Computed values

crystal, space group, system, theory, remark, result
Y2CuZn, P4/mmm, -, DFT-r2SCAN, "metallic, and in good metals electrons carry most of the heat", B/G 1.97; compressional wave velocity 4.45 km s⁻¹; S-wave velocity V_S 2.45 km s⁻¹; mean sound velocity v_m 2.73 km s⁻¹; Θ_D 291 K; κ_min 0.67 W/mK
CsPmCdTe3, Cmcm, -, r²SCAN+rVV10, -, E_f -1.32 eV atom⁻¹
Rb2AuInI6, P1, -, r²SCAN+rVV10, -, occupation n_4p per Rb atom 6.0; DOS-weighted average of E − E_VBM over occupied Rb 4p states -10.41 eV; occupation n_5d per Au atom 9.7; DOS-weighted average of E − E_VBM over occupied Au 5d states -2.24 eV; occupation n_5s per In atom 1.1; DOS-weighted average of E − E_VBM over occupied In 5s states -6.17 eV
periclase (MgO), -, -, G0W0 from r²SCAN, -, calculated minimum direct G0W0 band gap without excitonic effects 8.19 eV
TaMoCo3Al3, Pmm2, -, DFT-PBEsol, -, magnetization M 0.20 Bohr magnetons per atom
spinel CoRh2O4, -, -, r²SCAN+U, -, magnetization M 0.00 Bohr magnetons per atom
Ca2Pt3ZnSi4, C222, "Si-site Sb (Sb(Si)) (site 1 of 3), substituted fraction x = 1/12", DFT-r2SCAN, -, a 5.909 Å; cell length b 5.938 Å; length of lattice vector c 10.16 Å; average bond length at the dopant site (4 nearest neighbors) 2.597 Å; relative change in volume per atom 2.412 %
La2Ni3AuAs4, P-4m2, -, DFT-r2SCAN, -, real part of the dielectric function at 633 nm 2.4; imaginary relative permittivity (2nk) at 633 nm 16
Ba2TiSi2O8, P4bm, "Al on Si's site, in the growth that favours it most", r²SCAN with HSE06 band edges, -, "E_f(q = +1, E_F = E_VBM) 1.16 eV; E_f(q = 0, E_F = E_VBM) 2.22 eV; E_f(q = -1, E_F = E_VBM) 3.46 eV"
Y2TeSe2, Immm, -, "PBEsol, with the gap widened to HSE06's", -, high-frequency dielectric constant with the band gap corrected to the HSE06 value 7.3; static dielectric constant with the band gap corrected to the HSE06 value 16.4
Y4CO2N, I4/mmm, -, DFT-r2SCAN, "metallic, and in good metals electrons carry most of the heat", Wiedemann–Franz electronic thermal conductivity at room temperature 34 W/mK; B/G 1.35; compressional wave velocity 7.30 km s⁻¹; S-wave velocity V_S 4.46 km s⁻¹; mean sound velocity v_m 4.92 km s⁻¹; Θ_D 599 K; κ_min 1.5 W/mK
YGaO3, Pnma, temperature: 300, "Boltzmann equation in PET-MAD, on a structure that the potential relaxed and DFT didn't", -, "ratio of coherences' conductivity κ_C to total lattice thermal conductivity at room temperature (Boltzmann equation, machine-learned force field) 9.01 %; relative contribution of four-phonon processes to the scattering of heat-carrying modes at room temperature, from the Boltzmann transport equation with a machine-learned potential 4.3 %; Λ_50 at room temperature (phonon BTE, MLIP) 29.8 nm; κ_ph(300 K) along a from Boltzmann transport with a machine-learned force field 6.09 W/mK; lattice contribution to the thermal conductivity along b at room temperature (Boltzmann transport, ML interatomic potential) 6.73 W/mK; κ_ph ∥ c (300 K, BTE, ML potential) 7.55 W/mK"